- Co2Al2Ge (P-3m1): r2SCAN meta-GGA mean ε2 over 800–2500 nm (interband only, no Drude term) 17